hybrid DFT (HSE06) gives K$_{2}$BaSiSe$_{4}$ in I$\bar{4}$2m, #121 a formation energy of -1.30 eV per atom.